Calculated properties

We ran r2SCAN meta-GGA on K2NpF8 (I4/mmm, #139) and found that its magnetisation is 0.055 T.